First-principles data

AlInAs$_{2}$(100) [zincblende (110)]/cubic ZrO$_{2}$(110) interface; r2SCAN+rVV10 with HSE06 band edges; VBO (AlInAs$_{2}$ − ZrO$_{2}$) 3.56 eV; CBO (AlInAs$_{2}$ − ZrO$_{2}$) -0.04 eV
Er$_{2}$O$_{2}$Se(01$\bar{1}$1)/KF(100) interface; r2SCAN+rVV10 with HSE06 band edges (remark: 4f levels left out); VBO (Er$_{2}$O$_{2}$Se − KF) 5.19 eV; CBO (Er$_{2}$O$_{2}$Se − KF) -0.234 eV
CuPN$_{2}$(100)/WSe$_{2}$(0001) interface; r2SCAN+rVV10 with HSE06 band edges; VBO (CuPN$_{2}$ − WSe$_{2}$) -1.03 eV; CBO (CuPN$_{2}$ − WSe$_{2}$) 0.843 eV
Ho$_{2}$O$_{3}$(100)/triclinic HfZrO$_{4}$(001) [baddeleyite (001)] interface; r2SCAN+rVV10 with HSE06 band edges (remark: 4f levels left out); VBO (Ho$_{2}$O$_{3}$ − HfZrO$_{4}$) 0.75 eV; CBO (Ho$_{2}$O$_{3}$ − HfZrO$_{4}$) 0.92 eV